| compound | symmetry | case | theory | remark | result |
|---|---|---|---|---|---|
| PdNi2Sn | P4/mmm | - | LDA | - | density of states within about 0.2 eV of the Fermi level 0.580 states/eV per atom; mean Fermi velocity 1.709 10⁵ m/s |
| RbGeTe2 | I4/mcm | in the unit cell of RbSnTe2 | optB86b-vdW | - | density of states within about 0.2 eV of the Fermi level 0.448 states/eV per atom |
| LaZr3N4 | Cmmm | - | rMS-RPBEl | - | density of states within about 0.2 eV of the Fermi level 0.288 states/eV per atom |
| Mg5Cd | Amm2 | - | rMS-RPBEl | doubtful | density of states within about 0.2 eV of the Fermi level 0.334 states/eV per atom |
| CePtPO | P4/nmm | - | r²SCAN | - | density of states within about 0.2 eV of the Fermi level 1.195 states/eV per atom |
| PdO2F5 | P1 | - | mBEEF | - | density of states within about 0.2 eV of the Fermi level 0.679 states/eV per atom |
| Ni2CuSn | P6_3/mmc | - | BEEF-vdW | - | density of states within about 0.2 eV of the Fermi level 0.645 states/eV per atom |
| (11-20) Fe2Co3Pd3 surface | P3m1 | 6.6 Å thick layer | PBEsol | - | density of states within about 0.2 eV of the Fermi level 1.034 states/eV per atom; spin polarisation near the Fermi level -68.28 %; largest spin moment on one atom 2.997 μB |
| Pd3Au | I4/mmm | -2.25% isotropic strain within the (100) plane | HSE12 | - | density of states within about 0.2 eV of the Fermi level 0.657 states/eV per atom; mean Fermi velocity 4.488 10⁵ m/s; energy relative to the unstrained cell 0.605 meV/atom; mean in-plane stress, positive in tension 0.981 GPa |
| Ga2As2Se3Te3 | P2/m | uniaxial strain ∥ [010]: -0.5% | PBEsol | - | density of states within about 0.2 eV of the Fermi level 0.323 states/eV per atom |
| WAl3 | Pmm2 | - | WC+SOC | - | density of states within about 0.2 eV of the Fermi level 0.352 states/eV per atom; mean Fermi velocity 5.053 10⁵ m/s |
| TiPS | Immm | - | r2SCAN+rVV10 | - | density of states within about 0.2 eV of the Fermi level 0.165 states/eV per atom |
| Hf2TiC3 | I4/mmm | in the unit cell of Hf2ZrC3 | vdW-DF-cx | - | density of states within about 0.2 eV of the Fermi level 0.147 states/eV per atom |
| AgZn5 | Cmmm | uniaxial strain ∥ [010]: -1.5% | HSE06 | - | density of states within about 0.2 eV of the Fermi level 0.275 states/eV per atom; energy relative to the unstrained cell 0.552 meV/atom; uniaxial stress, positive in tension -1.117 GPa |
| (100) Zr2Ge surface | I4/mmm | 5.8 Å thick layer | PBEsol | - | density of states within about 0.2 eV of the Fermi level 1.170 states/eV per atom |
| (110) La3ZnIn2 surface | P4/mmm | 10.6 Å thick layer | BLYP | - | density of states within about 0.2 eV of the Fermi level 0.930 states/eV per atom |
| ordered Ge0.5Si3.5C | R3m | -3% isotropic strain within the (0001) plane | AM05 | - | density of states within about 0.2 eV of the Fermi level 0.180 states/eV per atom |
| TiPt3Au2 | Cmmm | - | HISS | - | density of states within about 0.2 eV of the Fermi level 0.331 states/eV per atom |
| MoAg | Amm2 | - | PBEsol | - | density of states within about 0.2 eV of the Fermi level 0.648 states/eV per atom; shear modulus (Hill average) 65.21 GPa; Young's modulus (Hill average) 171.7 GPa; Poisson's ratio (Hill average) 0.316; longitudinal speed of sound in a polycrystal 4.810 km/s; transverse speed of sound in a polycrystal 2.493 km/s |
| L12 CrPd3 | Pm-3m | +4.5% shear strain between [110] and [001] | BLYP | not the ground state | density of states within about 0.2 eV of the Fermi level 1.585 states/eV per atom; mean Fermi velocity 2.374 10⁵ m/s; spin polarisation near the Fermi level 50.87 %; largest spin moment on one atom 3.116 μB; energy relative to the unstrained cell 6.368 meV/atom; shear stress 2.862 GPa |
| (0001) eta-TiNi3 surface | P6_3/mmc | 14.4 Å thick layer | LDA | - | density of states within about 0.2 eV of the Fermi level 0.605 states/eV per atom |
| Ni4Au5 | I4/mmm | - | mBEEF | - | density of states within about 0.2 eV of the Fermi level 0.669 states/eV per atom; largest spin moment on one atom 0.796 μB |
| Mg2YNi2 | I4/mmm | - | r2SCAN+SOC | - | density of states within about 0.2 eV of the Fermi level 0.609 states/eV per atom |
| CuZnO2 | P3m1 | - | r²SCAN | - | density of states within about 0.2 eV of the Fermi level 0.665 states/eV per atom; mean Fermi velocity 2.212 10⁵ m/s |
| MnPt3Ni4 | P4/mmm | -1% isotropic strain within the (001) plane | r²SCAN | not the ground state | density of states within about 0.2 eV of the Fermi level 0.796 states/eV per atom; spin polarisation near the Fermi level -55.42 %; largest spin moment on one atom 3.784 μB; orbital moment of the most magnetic element 0.010 μB; energy relative to the unstrained cell 1.630 meV/atom; mean in-plane stress, positive in tension -2.057 GPa |
| CuAu | P-3m1 | in the unit cell of PtAu | PBEsol | - | density of states within about 0.2 eV of the Fermi level 0.317 states/eV per atom; mean Fermi velocity 10.53 10⁵ m/s; Drude plasma energy (mean over directions) 7.769 eV; Drude plasma energy (in the basal plane) 8.598 eV; Drude plasma energy (along c) 5.764 eV; resistivity times mean free path, ρλ (mean over directions) 8.957 10⁻¹⁶ Ω m² |
| MnIn2 | P4/mmm | - | rSCAN | - | density of states within about 0.2 eV of the Fermi level 0.510 states/eV per atom; mean Fermi velocity 6.848 10⁵ m/s; spin polarisation near the Fermi level -20.18 %; largest spin moment on one atom 3.547 μB |
| MgSn2As2 | R-3m | - | r2SCAN+D3(BJ) | - | density of states within about 0.2 eV of the Fermi level 0.240 states/eV per atom |
| (10-10) Pt3Cu surface | R-3m | 3.9 Å thick layer | PBEsol | - | density of states within about 0.2 eV of the Fermi level 1.281 states/eV per atom |
| WCoNi2Ge2 | P4mm | in the unit cell of WPdNi2Ge2 | HSE06 | - | density of states within about 0.2 eV of the Fermi level 0.265 states/eV per atom; spin polarisation near the Fermi level -46.77 %; largest spin moment on one atom 2.258 μB |
| MoCuCo | P2_1/m | - | HSEsol | - | density of states within about 0.2 eV of the Fermi level 0.229 states/eV per atom |
| Li2Hg2PSb | R3m | uniaxial strain ∥ [1-100]: -1% | BLYP | - | density of states within about 0.2 eV of the Fermi level 0.100 states/eV per atom |